Calculated properties

With r2SCAN+D3(BJ), we obtain for monoclinic V3S3SeTe2 (#8) an enthalpy of formation of -0.8 eV per atom.
With DFT-r2SCAN, we obtain for trigonal Al6Zr10O (#162) an enthalpy of formation of -0.7 eV per atom.
Calculations on tetragonal NiSrPN (#129) with DFT-r2SCAN yield an enthalpy of formation of -1.0 eV per atom.
Calculations on monoclinic RuNaCsBr6 (#5) with r2SCAN+rVV10 yield an enthalpy of formation of -1.0 eV per atom.
With revPBE+D3, we obtain for cubic SiI4 (#205) an enthalpy of formation of -0.3 eV per atom. In the lab, it shows a formation enthalpy of -189.5 kJ/mol (298 K).
With DFT (LDA), we obtain for monoclinic Ag3Si (#12) (remark: doubtful: it includes the strain energy of another functional's geometry) an enthalpy of formation of 0.1 eV per atom.
With DFT-r2SCAN, we obtain for orthorhombic AuTaZr2 (#47) an enthalpy of formation of -0.3 eV per atom.
Calculations on monoclinic ordered GeTe0.5S0.5 (#11) with DFT-r2SCAN yield an enthalpy of formation of -0.1 eV per atom.
With r2SCAN+rVV10, we obtain for monoclinic Cr2Se2S (#15) an enthalpy of formation of -0.9 eV per atom.
With PET-OMAD-S (machine-learned potential), we obtain for orthorhombic CdPb2S3 (#71) an enthalpy of formation of -0.5 eV per atom.
Calculations on TiTa3V2N6 (R32) with DFT-PBEsol yield an enthalpy of formation of -1.3 eV per atom.
Calculations on orthorhombic CuLa3O2S3 (#62) with optB86b-vdW yield an enthalpy of formation of -2.6 eV per atom.
With DFT-r2SCAN, we obtain for rhombohedral Pu3PbRb2O12 (#166) an enthalpy of formation of -2.3 eV per atom.
Calculations on Mg2SeTe (P3m1) with DFT-PBEsol yield an enthalpy of formation of -1.0 eV per atom.
Calculations on monoclinic Ag4KF7 (#8) with DFT-r2SCAN yield an enthalpy of formation of -1.6 eV per atom.
Calculations on AgCu2TaTe4 (P-42m) with r2SCAN+rVV10 yield an enthalpy of formation of -0.3 eV per atom.